| compound | space group | case | functional | remark | result |
|---|---|---|---|---|---|
| SnY5Te5 | #12 | - | r2SCAN+rVV10 | - | principal EFG component V_zz at the Sn site 3.68 ×10²¹ V/m²; electric field gradient asymmetry η at the tin nucleus 0.05 |
| Al2TeSe2 | #109 | Te vacancy | HSE06 | further charges may be stable | ε(2+/0) − E_v 0.55 eV; E_c − ε(2+/0) 2.74 eV; ε(0/−) − E_v 2.49 eV; E_c − ε(0/−) 0.79 eV; ε(−/2−) − E_v 2.84 eV; E_c − ε(−/2−) 0.44 eV |
| Zn4MgSe5 | #156 | - | r2SCAN | - | theoretical density 4.82 g/cm^3; E_hull (compound itself excluded from the hull) 13 meV atom⁻¹; cohesion energy 2.98 eV per atom |
| RhYLa2O6 | #14 | O vacancy, Wyck. 4e, frac. coords [0.15, 0.04, 0.26] | r2SCAN with HSE06 band edges | further charges may be stable | number of singly occupied orbitals in the +1 charge state 1; number of singly occupied orbitals in the 0 charge state 0.00 |